r²SCAN shifted to the HSE06 gap gives LaVSe3 (Pnma) a calculated absorption onset relative to the band gap of 0.17 eV, a photon energy at which the direct absorption coefficient reaches 10 μm⁻¹ of 1.35 eV, an optical absorption coefficient for vertical transitions at a wavelength of 589 nm of 9.9 per μm and a theoretical maximum power conversion efficiency of a 0.5 μm thick solar cell from direct absorption of 20.4 %. r²SCAN predicts that Mn₂GeSe₄ (Pnma, no. 62) has a bulk modulus divided by modulus of rigidity of 2.08, a v_l of 4.07 km/s, a S-wave velocity V_S of 2.20 km/s, an average speed of sound of 2.46 km/s, a Debye temperature T_D of 255 K and a minimum lattice thermal conductivity κ_min of 0.58 W/(m K). r²SCAN gives NbNiP8 (P-31c) an average QTAIM charge of Nb of 1.42 e, an average QTAIM charge of Ni of 0.24 e and an average QTAIM charge of P of -0.21 e. r²SCAN predicts that SrPt₆B₄ (P3̄m1, no. 164) has an electric field gradient V_zz at Sr of 6.86 ×10²¹ V/m², a Sr-site field-gradient asymmetry parameter of 0.00, an unsigned quadrupole coupling constant (QCC) of Sr of 50.6 MHz and a frequency of the uppermost Sr NQR line of 8.43 MHz. r²SCAN+rVV10 gives Ac₆MnGe₂S₁₄ (P3, no. 143) an electric field gradient V_zz at Mn of 0.26 ×10²¹ V/m², a Mn-site field-gradient asymmetry parameter of 0.00, an unsigned quadrupole coupling constant (QCC) of Mn of 2.09 MHz and a frequency of the uppermost Mn NQR line of 0.626 MHz. r²SCAN+rVV10 predicts that CsLi₂TeI (I4mm, no. 107) has an E_hull of 55 meV/atom, a cohesive energy of 2.97 eV atom⁻¹, a crystal density of 4.04 g/cm³ and an E_form (SOC) of -1.363 eV atom⁻¹. HSE06 predicts that RbK₂Br₃ (Immm, no. 71) has a calculated energy band gap of 5.61 eV. evGW0 predicts that Mo₃O₂S₄ (Cm, no. 8) has a calculated energy band gap of 1.64 eV. r²SCAN+rVV10 gives C₁₈H₁₄N₄O₂ (P1̄, no. 2) an electron effective mass m_n* (density of states) of 1.9 m0, a 300 K effective density of conduction-band states N_C of 6.5e+19 cm^-3, a CB1–CB2 separation of 0.41 eV, an effective mass of a hole (m*_h) of 8.8 m0, a hole DOS effective mass of 9.8 m0 and a hole effective density of states (Nv) at 300 K of 7.7e+20 cm^-3. r²SCAN predicts that V₆PtSi (Pm3̄, no. 200) has a nearest-neighbour V–V distance of 2.34 Å, a shortest V–Si distance of 2.64 Å and a shortest V–Pt distance of 2.65 Å. r²SCAN predicts that BaSnB12 (Fm-3m) has an electron band mass of 0.30 m0. vdW-DF2 gives Zr substituting for Nb in TiNbCo4Al2 (P-4m2) (1 in 4) (remark: doubtful: it includes the strain energy of another functional's geometry) a substitution energy of -0.45 eV. HSE06+D3(BJ) gives a 2D sheet of HfNbSnS₆ (P312, no. 149) (2 layers) a calculated energy band gap of 0.00 eV. r²SCAN with hybrid band edges predicts that the a-Si₀.₇Hf₀.₃O₁.₇₁N₀.₁₉/4H-SiC insulator-semiconductor interface (remark: a learned potential made the glass) has a valence band offset (4H-SiC relative to Si₀.₇Hf₀.₃O₁.₇₁N₀.₁₉) of 2.18 eV. r²SCAN gives Sc₃Pd₅Ag (P6₃/mcm, no. 193) an absorption cross section per unit volume of a small sphere in water from 400 to 700 nm of 16 μm²/μm³ and an absorption cross section per unit volume of a small sphere in water from 700 to 1350 nm of 9.4 μm²/μm³. RPA@r²SCAN predicts that VMoNi4 (Pmmm) (1 + 1 superlattice) has a formation energy per atom of -0.13 eV atom⁻¹.